Calculated properties

When ordered GaSe$_{0.75}$S$_{0.25}$ (P6$_3$mc) (at 3 GPa) is calculated with LDA, the theoretical smallest direct gap is 0.921 eV. When Au$_2$SeBr$_6$ (C2/c) is calculated with r²SCAN+rVV10, the theoretical least direct gap with spin-orbit coupling is 1.13 eV. We ran r²SCAN on MoTi$_5$N$_6$ (P6$_3$/mmc) and found that its bulk modulus is 304 GPa. We ran r²SCAN on ZnRu$_2$Mn (P4/mmm) and found that its formation energy is -0.07 eV per atom. When Mo$_2$EuLiO$_8$ (P2/c) is calculated with r²SCAN, the electrons per atom (filled shells, Eu 5d) is 1.1, the band centre from the valence band top (filled shells, Eu 5d) is -3.16 eV, the electrons per atom (filled shells, Eu 4f) is 6.2, the band centre from the valence band top (filled shells, Eu 4f) is -0.90 eV, the electrons per atom (filled shells, Mo 4d) is 3.3 and the band centre from the valence band top (filled shells, Mo 4d) is -4.20 eV. When substitutional silicon on the gallium site in GaI$_3$O$_9$ (P6$_3$) (in equilibrium with the phases into which the crystal would decompose) is calculated with r²SCAN with HSE06 band edges (remark: further charges may be stable), the formation energy with Fermi level at valence band top (charge +1) is -0.40 eV. When a defect pair of an interstitial nitrogen atom and an interstitial nitrogen atom in monoclinic HfO$_2$ (P2$_1$/c) is calculated with HSE06 (remark: N_i can rearrange into a lower defect), the binding energy (positive if they attract) (Fermi level at mid-gap) is 2.63 eV and the binding energy (positive if they attract) (between neutral defects) is 3.18 eV. We ran HSEsol on NbCoNiCu (Pmmm) and found that its bulk modulus is 230 GPa.